Calculated properties

PET-OMat-S (machine-learned potential) gives CaSrGe [F4̄3m] a volume of the unit cell (Z = 4) of 414.6 Å³.